hexagonal AlAuHf in P-62m, No. 189 was studied in optPBE-vdW, where its unit-cell volume (9 atoms) equals 166.9 Å³ and its volume per atom equals 18.55 Å³.